r2SCAN run on Ta2NbPt8 (space group C2/m, #12) finished: states at the Fermi level per eV per atom of its element (Ta 5d) = 0.60, states at the Fermi level per eV per atom of its element (Nb 4d) = 0.57, states at the Fermi level per eV per atom of its element (Pt 5d) = 0.25
r2SCAN run on La3AgIn2 (space group P4/mmm, #123) finished: states at the Fermi level per eV per atom of its element (La 5d) = 0.89, states at the Fermi level per eV per atom of its element (La 4f) = 0.089, states at the Fermi level per eV per atom of its element (Ag 4d) = 0.058, states at the Fermi level per eV per atom of its element (In 5s) = 0.035, states at the Fermi level per eV per atom of its element (In 5p) = 0.34
r2SCAN run on La8RhIr3Au4 (space group R-3m, #166) finished: states at the Fermi level per eV per atom of its element (La 5d) = 0.48, states at the Fermi level per eV per atom of its element (La 4f) = 0.054, states at the Fermi level per eV per atom of its element (Rh 4d) = 0.076, states at the Fermi level per eV per atom of its element (Ir 5d) = 0.078, states at the Fermi level per eV per atom of its element (Au 5d) = 0.026
r2SCAN run on YZr3 (space group Cmcm, #63) finished: states at the Fermi level per eV per atom of its element (Y 4d) = 0.47, states at the Fermi level per eV per atom of its element (Zr 4d) = 0.60